Simulation summary

CrB-type HfAl (Cmcm, #63), neutral aluminum vacancy, Al-rich; r²SCAN; unrelaxed defect formation energy 3.01 eV
Rb2CuVS4 (Fddd), neutral Rb vacancy, Rb-rich; r2SCAN+rVV10; unrelaxed defect formation energy 3.88 eV
Gd3 N1 O1 Se2 (C2/m, #12), neutral gadolinium vacancy, site 4i at 0.04 0 0.26, Gd-rich; r²SCAN; unrelaxed defect formation energy 11.07 eV; change in total magnetization 6 μB
Mo2Ni9Zn (P4/mmm), neutral Zn vacancy, Zn-rich; r²SCAN; unrelaxed defect formation energy 2.09 eV
Al8 Ca1 Cu4 (I4/mmm, #139), neutral aluminum vacancy, site 8j at 0.28 0.5 0, Al-rich; r²SCAN; unrelaxed defect formation energy 1.01 eV; change in total magnetization 0.0 μB
Heusler Ni₂ZrSn, neutral nickel vacancy, Ni-rich; r²SCAN; unrelaxed defect formation energy 0.25 eV; change in total magnetization 0.0 μB
pyrochlore yttrium dititanate, neutral yttrium vacancy, Y-rich; r²SCAN; unrelaxed defect formation energy 15.55 eV; change in total magnetization 1 μB
delafossite YCuO₂ (R3̄m, #166), neutral yttrium vacancy, Y-rich; r²SCAN; unrelaxed defect formation energy 12.95 eV; change in total magnetization 3 μB